Computed values

r2SCAN+U gives Cs2KWF6 [R-3m] a W spin moment magnitude (with SOC) of 1.48 μ_B and a net spin moment with SOC of 2.96 μB per formula unit.
DFT (r2SCAN) predicts that AmGeF7 [P21, #4] has an Am spin moment magnitude (with SOC) of 5.21 μ_B and a net spin moment with SOC of 5.84 μB per formula unit.
r2SCAN+rVV10 predicts that EuYAgTe3 [Cmcm, #63] has a Eu spin moment magnitude (with SOC) of 6.89 μ_B and a net spin moment with SOC of 6.98 μB per formula unit.
r2SCAN+rVV10 gives RbFePuS3 [P21/m] a Fe spin moment magnitude (with SOC) of 3.22 μ_B, a Pu spin moment magnitude (with SOC) of 4.39 μ_B, a S spin moment magnitude (with SOC) of 0.12 μ_B and a net spin moment with SOC of 0.86 μB per formula unit.
r2SCAN+U predicts that ordered NaW0.5Mo0.5O3 [P21/c, #14] has a Mo spin moment magnitude (with SOC) of 1.00 μ_B.
DFT (r2SCAN) predicts that Ac2BiIrO8 [P-1, #2] has an Ir spin moment magnitude (with SOC) of 0.76 μ_B.
r2SCAN+rVV10 predicts that K3InU3S8 [R-3m] has a U spin moment magnitude (with SOC) of 2.15 μ_B and a net spin moment with SOC of 7.53 μB per formula unit.
r2SCAN+rVV10 gives C26H26Cl4P2W [P-1, #2] a W spin moment magnitude (with SOC) of 1.02 μ_B and a net spin moment with SOC of 1.97 μB per formula unit.
DFT (r2SCAN) predicts that CoNi14Pt [Amm2, #38] has a Co spin moment magnitude (with SOC) of 2.05 μ_B, a Pt spin moment magnitude (with SOC) of 0.38 μ_B and a net spin moment with SOC of 12.82 μB per formula unit.
DFT (r2SCAN) gives Ru3Sn2S2 [R-3m, #166] a Ru spin moment magnitude (with SOC) of 0.43 μ_B.
r2SCAN+rVV10 gives Sr3Ce2UAs6 [C2/m, #12] a Ce spin moment magnitude (with SOC) of 0.62 μ_B and a U spin moment magnitude (with SOC) of 1.45 μ_B.
DFT (r2SCAN) gives Mn2Pd2PtAu2 [C2/m] a Mn spin moment magnitude (with SOC) of 4.14 μ_B.
DFT (r2SCAN) predicts that Pd2US4 [I41/a, #88] has a U spin moment magnitude (with SOC) of 1.81 μ_B and a net spin moment with SOC of 1.87 μB per formula unit.
DFT (r2SCAN) gives Ti3NiPt2 [Cmmm] a Ti spin moment magnitude (with SOC) of 0.55 μ_B.
r2SCAN+rVV10 predicts that Ba2UAs3 [C2/m, #12] has a U spin moment magnitude (with SOC) of 1.54 μ_B.
DFT (r2SCAN) gives VSb2 [I4/mcm, #140] a V spin moment magnitude (with SOC) of 2.15 μ_B.
DFT (r2SCAN) gives LiPuO2(AsO4) [P-1, #2] a Pu spin moment magnitude (with SOC) of 1.51 μ_B and a net spin moment with SOC of 1.86 μB per formula unit.
DFT (r2SCAN) gives YbRuIrGe2 [I-4m2, #119] an Yb spin moment magnitude (with SOC) of 0.18 μ_B and a net spin moment with SOC of 0.21 μB per formula unit.
r2SCAN+U gives LiCr2TaO6 [R3, #146] a Cr spin moment magnitude (with SOC) of 2.40 μ_B.
DFT (r2SCAN) gives Ta2CrFe [P4/mmm, #123] a Fe spin moment magnitude (with SOC) of 1.16 μ_B.
DFT (r2SCAN) predicts that HgVTeO6 [C2/c, #15] has a V spin moment magnitude (with SOC) of 0.74 μ_B.
DFT (r2SCAN) predicts that Ag2HgAuF8 [P-1, #2] has an Ag spin moment magnitude (with SOC) of 0.30 μ_B and a net spin moment with SOC of 0.98 μB per formula unit.
r2SCAN+rVV10 predicts that Ba2GdAlTe5 [P-1, #2] has a Gd spin moment magnitude (with SOC) of 7.00 μ_B.
r2SCAN+U predicts that Fr2RbCeCl6 [Fm-3m, #225] has a Ce spin moment magnitude (with SOC) of 0.98 μ_B and a net spin moment with SOC of 0.99 μB per formula unit.